First-principles data

LaAgSn (P-6m2) | r2SCAN meta-GGA | product of resistivity and electron mean free path along the least favourable axis: 35.7 ×10⁻¹⁶ Ω m²
ScSiSe (P-3m1) | r²SCAN+rVV10 | bulk modulus B: 43 GPa
BaZr(PO4)2 (P-3m1) | r2SCAN meta-GGA | average atomic basin volume of barium from Bader analysis: 24.9 Å³ | average atomic basin volume of zirconium from Bader analysis: 10.0 Å³ | average atomic basin volume of phosphorus from Bader analysis: 2.8 Å³ | average atomic basin volume of oxygen from Bader analysis: 16.9 Å³
CaYAgS3 (Cmcm) | r2SCAN meta-GGA | calculated minimum direct band gap: 2.24 eV